Computed values

Crystal, Space group, System, Functional, Remark, Result
KAg(NO3)4, P2_1/c, -, r²SCAN, -, "electrons per atom (filled shells, K 3p) 6.0; band centre from the valence band top (filled shells, K 3p) -10.85 eV; electrons per atom (filled shells, Ag 4d) 9.2; band centre from the valence band top (filled shells, Ag 4d) -3.53 eV; electrons per atom (filled shells, N 2p) 1.8; band centre from the valence band top (filled shells, N 2p) -7.61 eV"
CsAgMn2I8, R-3, -, r2SCAN+U+rVV10, -, magnetisation 0.20 T; spin polarisation at Fermi level 100 %
Sr3V2MoO9, P4/mmm, -, r²SCAN, -, largest atomic moment 0.92 μB; magnetisation 0.00 T; size of the spin polarisation at Fermi level 0.00 %; lead of parallel spins over the best other order -17 meV per magnetic atom
"amorphous O-La-Al (20 at.% La and 20 at.% Al, balance O)", -, "V_Al, mean over sites", HSE, this method failed its lab check; a learned potential made the glass, transition level above valence band (-1/-2) 2.46 eV; transition level below conduction band (-1/-2) 2.81 eV; transition level above valence band (-2/-3) 1.48 eV; transition level below conduction band (-2/-3) 3.79 eV; transition level above valence band (-1/-3) 1.97 eV; transition level below conduction band (-1/-3) 3.30 eV
Ba5Sr6Ca, Immm, -, r²SCAN, -, hydrostatic bulk modulus 10.7 GPa
antipovite (Cu5O2(PO4)2), -, -, r2SCAN+U+rVV10, -, largest atomic moment 0.70 μB; magnetisation 0.00 T; lead of parallel spins over the best other order -14.7 meV per magnetic atom
Mn2Am3Sb3O14, R-3m, -, r2SCAN+U, -, volume 12.9 Å³/atom
Mg4In3Sn2, P-1, -, r²SCAN, "metallic, and in good metals electrons carry most of the heat", bulk over shear modulus 3.29; longitudinal sound speed 3.53 km/s; transverse sound speed 1.64 km/s; mean sound speed 1.85 km/s; Debye temperature 192 K; minimum lattice thermal conductivity 0.46 W/(m K)